Computed values

Gd3GaO in Pm-3m, no. 221 was studied in HSE12s (remark: not the ground state), where its unit-cell volume equals 109.6 Å³, its number of atoms in the cell equals 5 and its volume per atom equals 21.91 Å³.
Within revPBE, PtAu in P-6m2, no. 187 is found to have a volume of the unit cell (Z = 1) of 34.28 Å³ and a volume per atom of 17.14 Å³.